Calculated properties

| Compound | Space group | Case | Theory | E_form (E_F at midgap) [eV] |
|---|---|---|---|---|
| hexagonal Li2Ba2SbAs | No. 187 | point defect H(i), in the growth limit that most favours this defect | r2SCAN+rVV10 with HSE06 band edges | 0.78 |